According to r2SCAN+rVV10, Sn$_{4}$SiS$_{6}$ [Cc, no. 9] has a ΔE$_{f}$ of -0.51 eV/atom. According to DFT-r2SCAN, W$_{2}$Ta$_{3}$V$_{2}$C$_{7}$ [R3m, no. 160] has a ΔE$_{f}$ of -0.39 eV/atom. According to DFT-HSE06, Pb$_{2}$Ba$_{2}$As$_{2}$O [I4/mmm, no. 139] has a ΔE$_{f}$ of -0.96 eV/atom. According to DFT (LDA), CdPb$_{4}$S$_{4}$Se [R3m, no. 160] has a ΔE$_{f}$ of -0.58 eV/atom. According to DFT-PBEsol, Cu2ZnZrSe4 [I-42m] has a ΔE$_{f}$ of -0.59 eV/atom. At the N12 level, Ga6N4PAs [P3m1] shows a ΔE$_{f}$ of -0.18 eV/atom. According to r2SCAN+rVV10, TlSnAsF6 [P3] has a ΔE$_{f}$ of -2.25 eV/atom. At the DFT-PBEsol level, Co3Pb [Cmcm] shows a ΔE$_{f}$ of 0.40 eV/atom. According to DFT-r2SCAN, In$_{2}$AuCuZr$_{2}$ [Pm, no. 6] has a ΔE$_{f}$ of -0.46 eV/atom. At the r2SCAN+rVV10 level, Ag$_{3}$LiBr$_{4}$ [I$\bar{4}$2m, no. 121] shows a ΔE$_{f}$ of -0.70 eV/atom. At the HSE06, corrected for spin-orbit coupling level, BiO$_{4}$I [Pca2$_{1}$, no. 29] shows a ΔE$_{f}$ of -0.54 eV/atom. At the r2SCAN+rVV10 level, La$_{2}$CaN [P$\bar{3}$m1, no. 164] shows a ΔE$_{f}$ of -0.77 eV/atom. At the MACE-MPA-0 (machine-learned potential) level, mullite-type Al$_{4}$Bi$_{2}$O$_{9}$ shows a ΔE$_{f}$ of -2.61 eV/atom. According to DFT-r2SCAN, YRh4In3 [R-3m] has a ΔE$_{f}$ of -0.67 eV/atom. At the DFT-HSE06 level, CaSiN$_{2}$ [Cmce, no. 64] shows a ΔE$_{f}$ of -1.24 eV/atom. At the vdW-DF level, Sn$_{4}$TaS$_{7}$Se$_{3}$ [P3m1, no. 156] (remark: doubtful: it includes the strain energy of another functional's geometry) shows a ΔE$_{f}$ of -0.44 eV/atom. According to r2SCAN+rVV10, In$_{2}$GeSe$_{5}$ [Pc, no. 7] has a ΔE$_{f}$ of -0.52 eV/atom. According to PET-MAD-S 1.6 (machine-learned potential), GaBiF$_{6}$ [R$\bar{3}$, no. 148] has a ΔE$_{f}$ of -2.74 eV/atom. At the DFT-HSE06 level, Os$_{4}$YLa [F$\bar{4}$3m, no. 216] (remark: doubtful: it includes the strain energy of another functional's geometry) shows a ΔE$_{f}$ of -0.06 eV/atom. According to DFT-HSE06, ZnSrO$_{2}$ [P3$_{1}$21, no. 152] has a ΔE$_{f}$ of -2.14 eV/atom. At the TM level, Mg$_{3}$CaTe$_{4}$ [Pm$\bar{3}$m, no. 221] shows a ΔE$_{f}$ of -1.02 eV/atom. At the DFT-PBEsol level, TiSi4C5 [P3m1] shows a ΔE$_{f}$ of -0.19 eV/atom. According to DFT-r2SCAN, Cu$_{6}$BiO$_{8}$ [Fm$\bar{3}$m, no. 225] has a ΔE$_{f}$ of -0.78 eV/atom. According to DFT-r2SCAN, AgAu2 [P2/m] (no spin) has a ΔE$_{f}$ of -0.06 eV/atom.